Simulation summary

At the hybrid DFT (HSE06) level, negative charge carriers (e⁻) in double perovskite Sr2NdTaO6 shows a (PF/τ)_max (300 K) of 17 ×10¹⁰ W/(m K² s), a (PF/τ)_max (600 K) of 43 ×10¹⁰ W/(m K² s) and a (PF/τ)_max (900 K) of 68 ×10¹⁰ W/(m K² s). According to DFT (r2SCAN), Y8Ge3AsS4 [R-3m] has an atomic volume of 23.5 A^3/atom. At the r²SCAN+rVV10 level, amorphous Ti67Ta28Pb5 oxide (remark: a learned potential made the glass) shows a clamped-ion relative permittivity of 5.22 and an ε(0) of 31.0. At the DFT (r2SCAN) level, Sr4LaO(BO3)3 [Cm] shows a per-atom electron population of the occupied O(2p) states of 5.1 and an occupied O 2p band centre relative to the VBM of -2.12 eV.